DFT results

* Cd₃Zn₅ in Pmm2: PET-MAD-S 1.6 (machine-learned potential) (remark: doubtful: it relaxed to a cell whose proportions differ from the given one's by over 8%) volume of the unit cell 137.1 Å³, number of formula units Z 1
* Cd₄PTe₂I in Pmn2₁: r2SCAN+rVV10 volume of the unit cell (Z = 2) 529.9 Å³